First-principles data

Ge2NpPd2 (I4/mmm, No. 139), (100) surface, d_slab = 8.2 Å by HISS → vacuum work function 4.1 eV
cubic spinel zinc germanate (Fd-3m, No. 227), (100) surface by r2SCAN (remark: may be polar) → E_surf 1.8 J m-2
Cu2Mn3O24P6Sn (P1, No. 1) by r2SCAN+U → elastic modulus c44 59.5 GPa, elastic modulus c55 51.3 GPa, elastic modulus c66 45.3 GPa, elastic modulus c14 -7.9 GPa, elastic modulus c15 0.4 GPa, elastic modulus c16 13.8 GPa
orthorhombic LaAsTe(001)/orthorhombic Sb2Se3(101) interface by r2SCAN+rVV10 with HSE06 band edges → valence-band offset (LaAsTe minus Sb2Se3) 0.92 eV, conduction-band offset (LaAsTe minus Sb2Se3) 0.04 eV